Calculated properties

compound, symmetry, theory, remark, result
CsLaF4, P4/mmm, r²SCAN, -, cell volume V (6 atoms) 118.3 Å³; volume per atom 19.72 Å³
cubic FeW3 intermetallic, Fm-3m, EAM (force field), -, volume of the unit cell (16 atoms) 238.1 Å³
trigonal LiRh2AgBi2 intermetallic, P-3m1, GGA-PBE, -, conventional cell volume 113.2 Å³; number of atoms in the cell 6
ThCu4Au, F-43m, r²SCAN, -, conventional cell volume (24 atoms) 374.9 Å³; volume per atom 15.62 Å³
orthorhombic Ge1 Hg1 Se1, Pmn2_1, r²SCAN, doubtful: it relaxed to a cell whose proportions differ from the given one's by over 8%, unit cell volume (6 atoms) 164.9 Å³
orthorhombic TaW2Co8Ni intermetallic, Pmm2, GGA-PBE, -, unit-cell volume 141.6 Å³; number of atoms in the cell 12
Sr2HfBiO6, C2/m, SevenNet-0 (machine-learned potential), -, cell volume V 302.1 Å³; number of atoms in the cell 20
hexagonal Ti2RhPtAl2 intermetallic, P-6m2, DFT-LDA, -, volume of the conventional unit cell 86.07 Å³; number of atoms in the cell 6; volume per atom 14.35 Å³
zinc-blende HgSe, F-43m, r²SCAN, -, conventional cell volume (8 atoms) 236.5 Å³
NaSnCl3, Imm2, r²SCAN+rVV10, -, conventional cell volume 282.2 Å³; number of formula units Z 2
orthorhombic Cl2 Co1 Cr1 F2, Cmmm, GGA-PBEsol, -, unit cell volume 176.3 Å³; number of formula units Z 2
rhombohedral Ca3La3Cd2 intermetallic, R-3m, GGA-PBEsol, -, "volume of the unit cell (hexagonal axes, Z = 3) 750.3 Å³"
orthorhombic F3 Sb1, Cmcm, PBEsol+D3(BJ), -, cell volume (16 atoms) 215.9 Å³
CrSi, P213, GGA-PBEsol, -, unit cell volume 94.55 Å³; number of formula units Z 4
orthorhombic GdCu5In intermetallic, Pnma, r²SCAN, -, unit cell volume (28 atoms) 429.8 Å³
Pt4Ge, Cmmm, r²SCAN, -, unit cell volume (Z = 2) 161.0 Å³
Cs2LiAlF6, Fm-3m, r²SCAN, -, cell volume V (Z = 4) 610.4 Å³
orthorhombic barium tin titanium oxide BaSnTi2O6, Imm2, GGA-PBEsol, -, volume of the conventional unit cell 254.8 Å³; number of formula units Z 2
monoclinic Hg1 In2 Se2 Te2, P2, mBEEF, -, unit cell volume (Z = 1) 235.5 Å³
rhombohedral barium yttrium bismuth oxide Ba2YBiO6, R-3, GGA-PBEsol, -, cell volume V (hexagonal axes) 468.6 Å³; number of formula units Z 3
tetragonal zirconium telluride ZrTe, P4/nmm, SevenNet-l3i5 (machine-learned potential), -, cell volume (4 atoms) 107.5 Å³
Sc3P, Cmcm, r²SCAN, -, unit cell volume (Z = 4) 328.5 Å³
orthorhombic ordered SrMg0.25Zn0.75Ge, Imm2, AM05, -, cell volume V 593.1 Å³; number of atoms in the cell 24
alpha-quartz GeO2, P3_121, r²SCAN, -, unit cell volume (9 atoms) 122.2 Å³; volume per atom 13.58 Å³
LuMg3, P63/mmc, r²SCAN, -, unit-cell volume (8 atoms) 192.5 Å³
tetragonal CaYPt2 intermetallic, P4/mmm, GGA-PBEsol, -, volume of the unit cell (4 atoms) 82.27 Å³
monoclinic Ag3 As4 Au1 O12, C2, GGA-PBE, -, conventional cell volume 703.0 Å³; number of atoms in the cell 40
orthorhombic hafnium zirconium molybdenum silicide HfZrMoSi2, Cmmm, r²SCAN, -, volume of the conventional unit cell 337.1 Å³; number of formula units Z 4
Rb2UO4, I4/mmm, SevenNet-0 (machine-learned potential), -, cell volume 273.1 Å³; number of atoms in the cell 14; volume per atom 19.51 Å³
orthorhombic Cu4Ag2GaSn intermetallic, Amm2, PET-OMat-S (machine-learned potential), -, conventional cell volume 244.2 Å³; number of formula units Z 2
tetragonal IrCu2Ga intermetallic, P4/mmm, BLYP, -, cell volume V (Z = 1) 56.29 Å³
cubic hafnium niobium oxide Hf3NbO, Pm-3m, r²SCAN, -, cell volume V 87.65 Å³; number of atoms in the cell 5